Crystal; Space group; Functional; Result
La2Au3ZnAl4; No. 115; r2SCAN meta-GGA; "absorptive part of the interband relative permittivity at 3 eV 9.8; absorptive part of the interband relative permittivity at 5 eV 8.6"
YbPdIn4; No. 63; r2SCAN meta-GGA; "absorptive part of the interband relative permittivity at 3 eV 11; absorptive part of the interband relative permittivity at 5 eV 4.4"
PdAl2; No. 139; r2SCAN meta-GGA; "absorptive part of the interband relative permittivity at 0.5 eV 32; absorptive part of the interband relative permittivity at 0.75 eV 23; absorptive part of the interband relative permittivity at 1 eV 15; absorptive part of the interband relative permittivity at 1.25 eV 19; absorptive part of the interband relative permittivity at 1.5 eV 27; absorptive part of the interband relative permittivity at 2 eV 17"
BaRhSb; No. 14; r2SCAN+rVV10; "absorptive part of the interband relative permittivity at 0.5 eV 32; absorptive part of the interband relative permittivity at 0.75 eV 29; absorptive part of the interband relative permittivity at 1 eV 26; absorptive part of the interband relative permittivity at 1.25 eV 22; absorptive part of the interband relative permittivity at 1.5 eV 18; absorptive part of the interband relative permittivity at 2 eV 14"
In2Ta3Te6; No. 155; r2SCAN+rVV10; "absorptive part of the interband relative permittivity at 0.5 eV 3.5; absorptive part of the interband relative permittivity at 0.75 eV 1.5; absorptive part of the interband relative permittivity at 1 eV 3.5; absorptive part of the interband relative permittivity at 1.25 eV 9.8; absorptive part of the interband relative permittivity at 1.5 eV 9.5; absorptive part of the interband relative permittivity at 2 eV 11"
Pd4SbAs; Cmc21; r2SCAN meta-GGA; "absorptive part of the interband relative permittivity at 0.5 eV 93; absorptive part of the interband relative permittivity at 0.75 eV 63; absorptive part of the interband relative permittivity at 1 eV 43; absorptive part of the interband relative permittivity at 1.25 eV 36; absorptive part of the interband relative permittivity at 1.5 eV 30; absorptive part of the interband relative permittivity at 2 eV 18"
PdTeSe2; No. 13; r2SCAN meta-GGA; "absorptive part of the interband relative permittivity at 0.5 eV 72; absorptive part of the interband relative permittivity at 0.75 eV 46; absorptive part of the interband relative permittivity at 1 eV 38; absorptive part of the interband relative permittivity at 1.25 eV 31; absorptive part of the interband relative permittivity at 1.5 eV 28; absorptive part of the interband relative permittivity at 2 eV 17"
TiTa2Sn; P4/mmm; r2SCAN meta-GGA; "absorptive part of the interband relative permittivity at 3 eV 19; absorptive part of the interband relative permittivity at 5 eV 9.6"